Calculated properties

Task: estimate the derived from AMSET without the carriers' screening of phonons (r²SCAN's bands fitted to HSE06's, with spin-orbit coupling), and from the phonons' Boltzmann equation (r²SCAN+rVV10) result for La2OSe2 in P21/c.
Answer: p-type zT_max at 600 K with κ_lat extrapolated from 300 K 0.096

Task: estimate the HSE06 result for Na2SiN2 in Pbcn, No. 60.
Answer: theoretical energy gap 3.55 eV

Task: estimate the r2SCAN result for the (001) surface of Dy2Cu(SO4)2(TeO3)2 in P-1 (ending in Dy over O) (remark: 4f levels left out).
Answer: unoccupied surface-state position below the conduction band edge 0.30 eV and scalar surface stress ½ Tr f (positive if tensile) 0.8 N/m

Q: What does r2SCAN give for Ta3Ru2 in P4/mmm, No. 123?
A: The imaginary dielectric function ε2 (interband only) at 3 eV is 23 and the imaginary dielectric function ε2 (interband only) at 5 eV is 14.